Simulation summary

Q: What does DFT (PBEsol) give for Mg4Cu3Ge (C2/m)?
A: The unit cell volume is 254.3 Å³, the number of formula units Z is 2 and the volume per atom is 15.90 Å³.

Q: What does DFT (PBEsol) give for TiGeN2O (Cc)?
A: The unit cell volume (Z = 4) is 308.3 Å³.

Task: estimate the DFT (r2SCAN) result for orthorhombic Au₂AgMg₅ (Pbam).
Answer: unit cell volume (Z = 2) 295.2 Å³ and volume per atom 18.45 Å³

Task: estimate the DFT (PBEsol) result for AgInSbS4 (Imma).
Answer: unit cell volume 632.6 Å³ and number of atoms in the cell 28

Task: estimate the r2SCAN+rVV10 result for tetragonal BeGe₂P₂ (P4̄).
Answer: unit cell volume 1103 Å³ and number of formula units Z 12

Q: What does LC-ωPBE give for Li2CdI4 (C2/m)?
A: The unit cell volume (Z = 2) is 467.6 Å³.

Task: estimate the r2SCAN+rVV10 result for Zn3MnS4 (I-42m).
Answer: unit cell volume (16 atoms) 318.1 Å³

Task: estimate the AM05 result for orthorhombic AlGa₂SbAs₂ (C222).
Answer: unit cell volume 483.8 Å³, number of formula units Z 4 and volume per atom 20.16 Å³